Simulation summary

When Cd3Zn4S6Se (R3m) is calculated with optPBE-vdW, the calculated lowest direct band-gap energy E_dir is 1.033 eV.